r²SCAN+rVV10 predicts that non-crystalline titanium hafnium yttrium oxide (Hf/(Ti+Hf+Y) = 0.25, Y/(Ti+Hf+Y) = 0.1) (remark: a learned potential made the glass; this method failed its lab check; its conductivities tend to be low) has a κAF(600 K) of 1.18 W m⁻¹ K⁻¹.
r²SCAN+rVV10 predicts that non-crystalline Ge-Se-As-Si (30 at.% Se, 28 at.% As and 12 at.% Si, balance Ge) (remark: a learned potential made the glass; this method failed its lab check; its conductivities tend to be low) has a κAF(600 K) of 0.200 W m⁻¹ K⁻¹.
r²SCAN+rVV10 gives non-crystalline aluminum silicon hafnium lanthanum oxide (Si/(Al+Si+Hf+La) = 0.2, Hf/(Al+Si+Hf+La) = 0.18, La/(Al+Si+Hf+La) = 0.12) (remark: a learned potential made the glass; this method failed its lab check; its conductivities tend to be low) a κAF(600 K) of 1.06 W m⁻¹ K⁻¹.
r²SCAN+rVV10 gives non-crystalline SiLaON (37.1 at.% Si, 3.2 at.% La, 20.9 at.% O and 38.8 at.% N) (remark: a learned potential made the glass; this method failed its lab check; its conductivities tend to be low) a κAF(100 K) of 0.402 W m⁻¹ K⁻¹, a κAF(150 K) of 0.648 W m⁻¹ K⁻¹, a κAF(200 K) of 0.839 W m⁻¹ K⁻¹, a κAF(250 K) of 0.983 W m⁻¹ K⁻¹, a κAF(400 K) of 1.24 W m⁻¹ K⁻¹ and a κAF(500 K) of 1.33 W m⁻¹ K⁻¹.
r²SCAN+rVV10 gives non-crystalline aluminum silicon boron oxide (Si/(Al+Si+B) = 0.29, B/(Al+Si+B) = 0.18) (remark: a learned potential made the glass; this method failed its lab check; its conductivities tend to be low) a κAF(100 K) of 0.439 W m⁻¹ K⁻¹, a κAF(150 K) of 0.641 W m⁻¹ K⁻¹, a κAF(200 K) of 0.789 W m⁻¹ K⁻¹, a κAF(250 K) of 0.898 W m⁻¹ K⁻¹, a κAF(400 K) of 1.09 W m⁻¹ K⁻¹ and a κAF(500 K) of 1.15 W m⁻¹ K⁻¹.
r²SCAN+rVV10 gives non-crystalline C:H (33.3 at.% H, ρ = 1.8 g/cm³) (remark: a learned potential made the glass; this method failed its lab check; its conductivities tend to be low) a κAF(600 K) of 1.54 W m⁻¹ K⁻¹.
r²SCAN+rVV10 predicts that amorphous Si25As5Se70 (remark: a learned potential made the glass; this method failed its lab check; its conductivities tend to be low) has a κAF(100 K) of 0.118 W m⁻¹ K⁻¹, a κAF(150 K) of 0.128 W m⁻¹ K⁻¹, a κAF(200 K) of 0.135 W m⁻¹ K⁻¹, a κAF(250 K) of 0.139 W m⁻¹ K⁻¹, a κAF(400 K) of 0.145 W m⁻¹ K⁻¹ and a κAF(500 K) of 0.147 W m⁻¹ K⁻¹.
r²SCAN+rVV10 gives amorphous Al70Zr24Si6 oxide (remark: a learned potential made the glass; this method failed its lab check; its conductivities tend to be low) a κAF(100 K) of 0.482 W m⁻¹ K⁻¹, a κAF(150 K) of 0.737 W m⁻¹ K⁻¹, a κAF(200 K) of 0.933 W m⁻¹ K⁻¹, a κAF(250 K) of 1.08 W m⁻¹ K⁻¹, a κAF(400 K) of 1.32 W m⁻¹ K⁻¹ and a κAF(500 K) of 1.40 W m⁻¹ K⁻¹.
r²SCAN+rVV10 predicts that non-crystalline Se-Sb-Ge (20 at.% Sb and 14 at.% Ge, balance Se) (remark: a learned potential made the glass; this method failed its lab check; its conductivities tend to be low) has a κAF(600 K) of 0.145 W m⁻¹ K⁻¹.
r²SCAN+rVV10 gives non-crystalline SiAlON (32.1 at.% Si, 7.5 at.% Al, 30.2 at.% O and 30.2 at.% N) (remark: a learned potential made the glass; this method failed its lab check; its conductivities tend to be low) a κAF(100 K) of 0.470 W m⁻¹ K⁻¹, a κAF(150 K) of 0.733 W m⁻¹ K⁻¹, a κAF(200 K) of 0.932 W m⁻¹ K⁻¹, a κAF(250 K) of 1.08 W m⁻¹ K⁻¹, a κAF(400 K) of 1.35 W m⁻¹ K⁻¹ and a κAF(500 K) of 1.44 W m⁻¹ K⁻¹.
r²SCAN+rVV10 gives non-crystalline Si:H (10 at.% H, ρ = 2.199 g/cm³) (remark: a learned potential made the glass; this method failed its lab check; its conductivities tend to be low) a κAF(600 K) of 0.703 W m⁻¹ K⁻¹.
r²SCAN+rVV10 predicts that amorphous Ta78Si22 oxide (remark: a learned potential made the glass; this method failed its lab check; its conductivities tend to be low) has a κAF(600 K) of 0.768 W m⁻¹ K⁻¹.